DFT results

Compound, Symmetry, Theory, Result
rhombohedral PtRhTe3, "R-3m, rhombohedral", r²SCAN+rVV10, bare Drude plasma energy 4.67 eV; smallest principal Drude plasma energy ħω_p 3.28 eV; lowest plasmon excitation energy 18.94 eV; −Re(ε)/Im(ε) at a wavelength of 633 nm 0.07; solar-weighted absorptance of an optically thick sample 38 %; VLT (10 nm film) 22 %
Sr3Zn2Ga4, P-6m2, DFT (r2SCAN), bare Drude plasma energy 3.85 eV; smallest principal Drude plasma energy ħω_p 0.88 eV; lowest plasmon excitation energy 11.17 eV; solar-weighted absorptance of an optically thick sample 46 %; VLT (10 nm film) 38 %; energy width ΔE of the hyperbolic window 0.00 eV
orthorhombic GaRh5Ta4, "Pmmm, orthorhombic", DFT (r2SCAN), bare Drude plasma energy 5.56 eV; smallest principal Drude plasma energy ħω_p 3.11 eV; lowest plasmon excitation energy 10.40 eV; solar-weighted absorptance of an optically thick sample 38 %; VLT (10 nm film) 19 %; energy width ΔE of the hyperbolic window 0.00 eV
tetragonal B2ReTi2, "P4/mbm, tetragonal", DFT (r2SCAN), bare Drude plasma energy 3.97 eV; smallest principal Drude plasma energy ħω_p 3.11 eV; lowest plasmon excitation energy 13.52 eV; solar-weighted absorptance of an optically thick sample 46 %; VLT (10 nm film) 24 %; energy width ΔE of the hyperbolic window 0.00 eV